Crystal; Symmetry; Functional; Result
Cu₂Al₂SeS₃; C2; GGA-PBEsol; "conventional cell volume 300.7 Å³; number of formula units Z 2"
ordered HgGeAs₁.₅P₀.₅; C2; GGA-PBEsol; "conventional cell volume (16 atoms) 391.9 Å³; volume per atom 24.49 Å³"
Sr₂SiO₄; Pnma; r²SCAN; "conventional cell volume 448.8 Å³; number of formula units Z 4"
ordered CdS₀.₅Se₀.₅; P3m1; PET-OMAD-S (machine-learned potential); "conventional cell volume 211.3 Å³; number of atoms in the cell 8; volume per atom 26.41 Å³"
HfPb₂O₆; P3̄1m; r²SCAN; "conventional cell volume 118.8 Å³; number of atoms in the cell 9"
Y₃Zn₃Si; Imm2; r²SCAN; "conventional cell volume 307.9 Å³; number of atoms in the cell 14"
Ni3PdIn8; Pm-3m; r²SCAN; conventional cell volume (12 atoms) 241.2 Å³
Nd2CoAlO6; P21/m; r2SCAN+U; "conventional cell volume 213.2 Å³; number of atoms in the cell 20"
Ba₂TiRuO₆; Fm3̄m; SevenNet-l3i5 (machine-learned potential); "conventional cell volume 529.5 Å³; number of atoms in the cell 40; volume per atom 13.24 Å³"
V₂RuGe; Ama2; r²SCAN; conventional cell volume (Z = 4) 212.3 Å³
PbGe₃Si₂N₈; Pm; GGA-PBE; "conventional cell volume 178.8 Å³; number of formula units Z 1; volume per atom 12.77 Å³"
CeIn₃; Pm3̄m; vdW-DF3-opt2; conventional cell volume (4 atoms) 101.8 Å³
vacancy-ordered double perovskite Cs2SnCl6; Fm-3m; MACE-MPA-0 (machine-learned potential); conventional cell volume (Z = 4) 1247 Å³
SrF2; Pnma; LDA; "conventional cell volume 165.2 Å³; number of formula units Z 4"
beta-brass (CuZn); Pm3̄m; r²SCAN; conventional cell volume (Z = 1) 24.88 Å³
Ba₂ZrTiO₆; P4/mmm; PET-OMAD-S (machine-learned potential); "conventional cell volume 135.7 Å³; number of formula units Z 1; volume per atom 13.57 Å³"
Rb₂K₂Lu₄Nb₂O₁₃; C2/c; r²SCAN; "conventional cell volume 1391 Å³; number of atoms in the cell 92; volume per atom 15.12 Å³"
PbGeSi; P3̄m1; r²SCAN; "conventional cell volume 159.6 Å³; number of atoms in the cell 6"
rock-salt BaTe; -; PET-OMAD-S+D3(BJ) (machine-learned potential); conventional cell volume (8 atoms) 319.8 Å³
NbRuMo4; Cmm2; r²SCAN; conventional cell volume (12 atoms) 188.8 Å³
NaO; P6̄2m; AM05; "conventional cell volume 152.9 Å³; number of atoms in the cell 12"
Hf₂TaN₃; Immm; PET-MAD-S 1.6 (machine-learned potential); "conventional cell volume 135.6 Å³; number of atoms in the cell 12"
SiO₂; C2; Vashishta (force field); "conventional cell volume 405.5 Å³; number of atoms in the cell 24; volume per atom 16.89 Å³"
alpha-Zr; P63/mmc; r²SCAN; "conventional cell volume (2 atoms) 47.00 Å³; volume per atom 23.50 Å³"